Formula	Space group	Method	Mobility of electrons in the cell [cm²/(V s)]	Mobility of holes in the cell [cm²/(V s)]
monoclinic CdCu2GeS2Se2	C2	AMSET (on r²SCAN's bands)	1111.6	50.0